Within PET-OMAD-S+D3(BJ) (machine-learned potential), InGa3P4 (Amm2) is found to have a unit cell volume of 333.0 Å³, a number of formula units Z of 2 and a volume per atom of 20.81 Å³.

Within r2SCAN, Ti6In2C (Fm-3m) is found to have a unit cell volume (36 atoms) of 598.3 Å³ and a volume per atom of 16.62 Å³.